First-principles data

r2SCAN meta-GGA run on GaCoNbLi [F-43m, #216] finished: cell volume per atom = 13 Å³ per atom
HSE06 hybrid DFT run on Ir3CoSb4P4 [P1, #1] finished: cell volume per atom = 18 Å³ per atom
HSE06 hybrid DFT run on SrHg3Ga [I4mm], +1.5% uniaxial strain along [100] finished: cell volume per atom = 26 Å³ per atom
r2SCAN meta-GGA run on La2Rh4PdSn3 [P-4m2] finished: cell volume per atom = 21 Å³ per atom